Computed values

Tl(0001) bonded to Ta-terminated TaN(10−11) (tungsten carbide structure) by r2SCAN+rVV10 -> work of separation W_sep 2.17 J/m^2, adhesion work (no more than twice the surface energy of the metal) 0.94 J/m^2, Young's contact angle 0 °, interfacial separation 2.58 Å
Sn6InCu3Au2 (P-3m1), (10-10) surface, 7.4 Å thick by HSE12 (remark: doubtful: it includes the strain energy of another functional's geometry) -> surface energy 0.57 J/m^2